Computed values

Compound, Space group, System, Functional, Remark, Result
cubic NbNi₂, "Fd3̄m, No. 227", -, r2SCAN, -, density of states within about 0.4 eV of the Fermi level 1.389 states/eV per atom
orthorhombic AgMnSnSe₄, "Imma, No. 74", "neutral native Sn interstitial, 28 atoms/cell", r2SCAN, -, density of states within about 0.4 eV of the Fermi level 0.275 states/eV per atom; spin polarisation near the Fermi level 34.96 %; net spin moment of the cell 15.46 μB; largest spin moment on one atom 4.022 μB
monoclinic Ti₃SnC, "C2/m, No. 12", "substitutional Ta on the Ti site (site 2 of 2), 1/18 substitution", PBEsol, -, density of states within about 0.4 eV of the Fermi level 0.975 states/eV per atom
orthorhombic ordered ZrTe₀.₅Se₀.₅, "Imma, No. 74", -, r2SCAN+D3(BJ), -, density of states within about 0.4 eV of the Fermi level 0.556 states/eV per atom; highest zone-centre vibration of the computed cell 220.5 cm⁻¹; energy of mixing from ZrTe and ZrSe in the P4/nmm structure 27.78 meV/atom
rhombohedral Sc₃MnS₆, "R3, No. 146", "substitutional Y on the Sc site (site 1 of 3), 1/9 substitution", HSE06, -, density of states within about 0.4 eV of the Fermi level 0.237 states/eV per atom; spin polarisation near the Fermi level 99.19 %; net spin moment of the cell 12 μB; largest spin moment on one atom 4.268 μB
tetragonal W₂Ir₄CuNi, "P4/nmm, No. 129", biaxially strained by +3% in the (001) plane, LDA, -, density of states within about 0.4 eV of the Fermi level 0.657 states/eV per atom
monoclinic ZrTi₂MoN₂, "P2/m, No. 10", -, vdW-DF3-opt1, -, density of states within about 0.4 eV of the Fermi level 0.523 states/eV per atom
tetragonal Zr₃Sc₃Ru₂Pt₄, "I4/mmm, No. 139", -, r2SCAN, -, density of states within about 0.4 eV of the Fermi level 0.590 states/eV per atom; highest zone-centre vibration of the computed cell 272.4 cm⁻¹
monoclinic ordered BaSn₀.₇₅Ge₂.₂₅, "Cm, No. 8", uniaxial strain ε = +1.6% along [001], HSE06, -, "density of states within about 0.4 eV of the Fermi level 0.349 states/eV per atom; energy relative to the unstrained cell 1.442 meV/atom; uniaxial stress, positive in tension 1.022 GPa"
rhombohedral ordered Cd₀.₇₅Hg₀.₂₅SbP, "R3m, No. 160", -, r2SCAN, doubtful, density of states within about 0.4 eV of the Fermi level 0.364 states/eV per atom
tetragonal TiRhIr₂Al₈, "P4/mmm, No. 123", -, HSE12s, -, density of states within about 0.4 eV of the Fermi level 0.338 states/eV per atom
hexagonal MoNi₃, "P6₃/mmc, No. 194", -, r2SCAN+rVV10, -, density of states within about 0.4 eV of the Fermi level 1.020 states/eV per atom
tetragonal Hf₄NiSi, "I422, No. 97", "substitutional Mn on the Ni site, 1/4 substitution", PBEsol, "doubtful: the average over energy may be far from the value at the Fermi level itself, and can even change the other way", density of states within about 0.4 eV of the Fermi level 1.042 states/eV per atom
monoclinic Y₄CoPd, "C2/c, No. 15", -, r2SCAN, -, density of states within about 0.4 eV of the Fermi level 1.042 states/eV per atom
LuSe2, P4/nmm, -, LAK, -, density of states within about 0.4 eV of the Fermi level 0.129 states/eV per atom
TiMo3, Fm-3m, "Ta substituting for Ti, 1 in 8", r2SCAN, -, density of states within about 0.4 eV of the Fermi level 0.760 states/eV per atom
tetragonal FePt₂, "I4₁/amd, No. 141", moments aligned ferromagnetically, HSE06, -, density of states within about 0.4 eV of the Fermi level 0.388 states/eV per atom; spin polarisation near the Fermi level -29.28 %; largest spin moment on one atom 3.626 μB
orthorhombic ordered ZrVSn₀.₅Ge₀.₅, "Imma, No. 74", -, HSE12s, -, density of states within about 0.4 eV of the Fermi level 0.374 states/eV per atom; energy of mixing from ZrVSn and ZrVGe in the P4/nmm structure 25.77 meV/atom
cubic LaAgZn₂, "Fm3̄m, No. 225", "neutral La-site vacancy, 32 atoms/cell", r2SCAN+rVV10+SOC, -, density of states within about 0.4 eV of the Fermi level 0.537 states/eV per atom
CaCu6Al6, C2/m, -, HSEsol, -, density of states within about 0.4 eV of the Fermi level 0.225 states/eV per atom
tetragonal PdCuZn₂, "P4/mmm, No. 123", -, LDA, -, density of states within about 0.4 eV of the Fermi level 0.327 states/eV per atom
rhombohedral MnRu₂Ga, "R3̄m, No. 166", biaxially strained by +1.5% in the (101̄0) plane, MS-PBEl, -, density of states within about 0.4 eV of the Fermi level 0.485 states/eV per atom; largest spin moment on one atom 2.757 μB
BaPtBiO6, P312, -, HSE06, "doubtful: the cells may differ in a second way, such as a distortion that only some of them made, so their differences needn't come from the stated change", density of states within about 0.4 eV of the Fermi level 0.560 states/eV per atom
trigonal HfVGaN, "P3̄m1, No. 164", "neutral Hf antisite on the Ga site, 32 atoms/cell", MS-B86bl, -, density of states within about 0.4 eV of the Fermi level 0.520 states/eV per atom
monoclinic Pd₅AuAgIn₅, "Cm, No. 8", biaxially strained by +0.5% in the (100) plane, WC, -, density of states within about 0.4 eV of the Fermi level 0.385 states/eV per atom
cubic TaMn₄Rh, "F4̄3m, No. 216", "substitutional vanadium on the Mn site, 1/16 substitution", r2SCAN, "doubtful: the average over energy may be far from the value at the Fermi level itself, and can even change the other way", density of states within about 0.4 eV of the Fermi level 1.095 states/eV per atom
Co2Pd3Ni2, R3m, -, PBEsol, -, density of states within about 0.4 eV of the Fermi level 1.259 states/eV per atom; spin polarisation near the Fermi level -62.21 %; largest spin moment on one atom 1.962 μB
tetragonal MoIrCo₂, "P4/mmm, No. 123", -, r2SCAN, -, density of states within about 0.4 eV of the Fermi level 0.771 states/eV per atom; spin polarisation near the Fermi level 9.04 %; largest spin moment on one atom 0.900 μB
monoclinic ordered ZrNiSi₀.₇₅Ge₀.₂₅, "Pm, No. 6", -, PBEsol, -, density of states within about 0.4 eV of the Fermi level 0.479 states/eV per atom
tetragonal AuCu₅Ga₂, "I4/mmm, No. 139", "substitutional Fe on the Cu site (next to 8 Cu and 4 Ga), 1/20 substitution", r2SCAN, -, density of states within about 0.4 eV of the Fermi level 0.318 states/eV per atom; spin polarisation near the Fermi level -10.68 %; net spin moment of the cell 2.73 μB; largest spin moment on one atom 2.869 μB
Ti4Ru5Si, P4/mmm, "neutral Ru vacancy (site 1 of 3), 40-atom cell", PBEsol, -, density of states within about 0.4 eV of the Fermi level 0.345 states/eV per atom
rhombohedral TiNb₂Ru₄Al, "R3̄m, No. 166", -, r2SCAN+rVV10, -, density of states within about 0.4 eV of the Fermi level 0.524 states/eV per atom